DFT results

Fe2Se3 (R-3); DFT-PBEsol; volume of the unit cell (hexagonal axes) 481.5 Å³; number of formula units Z 6
Ag2AlGaTe4 (I-4); DFT-PBE; unit cell volume 504.6 Å³; number of atoms in the cell 16